Crystal & Symmetry & Theory & Volume [Å³ per atom] \\
\hline
Rb$_{3}$La$_{2}$CeO$_{6}$ & #12 & r²SCAN+U & 19.6 \\
Cs3KZn2F9 & P-3m1 & DFT-r2SCAN & 16.9 \\
CoMnV4O12 & P1 & r²SCAN+U & 13.7 \\
K$_{2}$NaCu$_{2}$Cl$_{6}$ & #12 & r²SCAN+rVV10 & 25.8 \\